With DFT-r2SCAN, we obtain for BaGa2Se4 (Cccm) an orientationally averaged static dielectric constant ε(0) of 9.1, an average polar phonon energy of 23 meV and an average phonon energy of 18 meV.
Calculations on C$_9$H$_{18}$N$_4$O$_2$ (P-1) with DFT-HSE06 yield a computed E$_{gap}$ of 5.5 eV.
Calculations on amorphous Fe-B-Ta (21 at.% B and 8 at.% Ta, balance Fe) with DFT-r2SCAN (remark: a learned potential made the glass) yield a mass density of 8.534 g/cm³ and a formation energy E$_f$ of 0.009 eV per atom.
With DFT-r2SCAN, we obtain for Ca$_4$Au (Pm-3m) a ρ of 3.056 g/cm³, a mean nearest-neighbor separation of 3.135 Å, a lattice parameter a of 5.790 Å and an average Au-site bond length (6 nearest neighbors) of 2.895 Å.
Calculations on K2C4O2S2·2H2O (P21/c) with r²SCAN+rVV10 yield an electric field gradient (EFG) V$_{zz}$ at potassium nuclei of -1.26 ×10²¹ V/m², a K quadrupolar asymmetry parameter η$_Q$ of 0.82, a K quadrupolar coupling constant C$_Q$ (absolute value) of 1.83 MHz, a highest K NQR frequency of 1.01 MHz, an electric field gradient (EFG) V$_{zz}$ at sulfur nuclei of -16.3 ×10²¹ V/m² and a S quadrupolar asymmetry parameter η$_Q$ of 0.84.
With DFT-PBEsol, we obtain for Rb$_2$LiAgThO$_4$ (Cm) (remark: doubtful) a directionally averaged hole effective mass (harmonic mean) of 2.868 mₑ.
With DFT-r2SCAN, we obtain for a random solid solution of Zn$_x$Sn$_{1-x}$S (x = 0.622) (F-43m) (remark: The cell didn't keep the structure that is given, since its atoms moved up to 2.1 Å from their sites, the atoms of one kind of site moved 0.29 Å together and it was strained by 4%, so its values are those of a distorted form) a mean Zn–S bond distance in the given structure of 2.36 Å and a mean Sn–S bond distance in the given structure of 2.84 Å.
With HSE06 with r²SCAN's spin-orbit shift, we obtain for a CaFI/HfSSe heterobilayer a computed band gap E$_g$ of HfSSe of 1.41 eV and a computed band gap E$_g$ of CaFI of 5.25 eV.
With DFT-r2SCAN, we obtain for AgPuMo$_2$O$_8$ (I-4) a convex hull distance ΔE$_{hull}$ of 13 meV/atom, a cohesive energy of 5.60 eV per atom, a ρ of 6.94 g/cm³ and a formation energy with SOC of -2.243 eV per atom.
With DFT-r2SCAN, we obtain for Ni5Ir (Amm2) (remark: metallic, and in good metals electrons carry most of the heat) a B/G of 2.58, a speed of longitudinal sound waves of 5.44 km s⁻¹, a transverse sound velocity of 2.75 km s⁻¹, a mean sound velocity v$_m$ of 3.08 km s⁻¹, a Debye temperature of 408 K and a theoretical minimum κ$_L$ of 1.2 W m-1 K-1.
With r²SCAN+U, we obtain for CaCu$_2$O$_4$ (I4$_1$/amd) a ρ of 4.23 g/cm³ and a signed distance to the hull of all other phases (positive above) of 132 meV/atom.
Calculations on Ti$_3$PtZn$_2$ (P4mm) with DFT-r2SCAN yield a g(E$_F$) of 0.54 per eV per atom.
Calculations on Cs3Y2USe6 (C2/m) with DFT-HSE06 yield a computed E$_{gap}$ of 1.2 eV.
With DFT-r2SCAN, we obtain for Nb$_6$RhPt$_5$ (Immm) a R at λ = 450 nm of 57 %, a R at λ = 550 nm of 64 %, a R at λ = 633 nm of 64 % and a R at λ = 650 nm of 64 %.
With DFT-r2SCAN, we obtain for Mg$_2$PtCu (Cmmm) (in the unit cell of Mg$_2$PtPd) a density of states N(E) averaged over approximately E$_F$ ± 0.2 eV of 0.315 states/eV per atom, a ħω_p (directional average) of 7.011 eV and a mean ρ$_0$ × λ over crystal directions of 10.16 10⁻¹⁶ Ω m².
With DFT-r2SCAN, we obtain for Ba$_2$Ti$_{11}$O$_{24}$ (P1) a highest LO frequency of the IR-active modes of 877 1/cm.
Calculations on K2SrMnV2O8 (P-3m1) with PET-OMat-S (machine-learned potential) yield a lowest ω$_{opt}$(Γ) (< 0 if imaginary) of -79.58 1/cm.
Calculations on Mn2As2O7 (C2/c) with DFT-r2SCAN yield a computed E$_{gap}$ of 1.7 eV.
Calculations on Ni$_9$IrPt$_2$ (P4/mmm) with DFT-r2SCAN yield an enthalpy of formation of -0.1 eV per atom.
Calculations on Cu vacancy in Ag3Cu3P2S8 (P1) (site 1a at 0.49 0.86 0.75) with r²SCAN with HSE06 band edges yield a (0/−) acceptor level above the valence band of 0.13 eV and a (0/−) acceptor level below the conduction band of 2.20 eV.
Calculations on Ni$_5$IrPt$_6$ (Immm) with DFT-r2SCAN yield a DOS at the Fermi level (SOC included) of 0.99 per eV per atom and a SOC-corrected cohesive energy of 5.09 eV per atom.
Calculations on a (112)-oriented surface of PbZrF$_6$ (Cmme) with DFT-r2SCAN (remark: perhaps lowered by a distortion) yield a surface energy per unit area of 0.4 J m-2.
With DFT-r2SCAN, we obtain for CaRu2Ge2 (I4/mmm) a Δa/a$_0$ in percent at a ΔV/V$_0$ of 1% of 0.28 and an axial strain ε$_c$ (%) at a volume strain of 1% of 0.43.
Calculations on Sr$_2$Ag$_{12}$Zn$_5$ (R-3m) with DFT-r2SCAN (remark: metallic, and in good metals electrons carry most of the heat) yield a B/G of 3.53, a speed of longitudinal sound waves of 3.62 km s⁻¹, a transverse sound velocity of 1.64 km s⁻¹, a mean sound velocity v$_m$ of 1.85 km s⁻¹, a Debye temperature of 206 K and a theoretical minimum κ$_L$ of 0.54 W m-1 K-1.